compound, symmetry, method, electronic contribution to the relative permittivity at the independent-particle level, absorption coefficient at 589 nm [per μm]
MnInAlS4, No. 160, r²SCAN+rVV10 with independent particles and HSE06's gap, 5.65, 0.06